[r2SCAN+rVV10] Cs2CdSiSe4 (#70): energy above the ground-state hull = 27 meV/atom, crystal binding energy relative to isolated atoms = 3.36 eV per atom, density = 4.34 g/cm³
[r2SCAN] ScNiGa2 (#63): Ni–Ga nearest-neighbor distance = 2.43 Å, Sc–Ni nearest-neighbor distance = 2.68 Å
[r2SCAN+rVV10] glassy In0.76Zn0.18Hf0.06O1.44 (remark: a learned potential made the glass): electronic dielectric constant = 4.51, relative permittivity εr (static) = 16.5
[r2SCAN] In8Sb (#139): number of electrons in occupied 5p states per Sb atom = 3.1, centre of gravity of the occupied Sb 5p states with respect to the Fermi energy = -2.95 eV